Simulation summary

Zn3Be8GaTe12 (P1, no. 1), nonmagnetic calculation by r2SCANh → volume 24.6 Å³/atom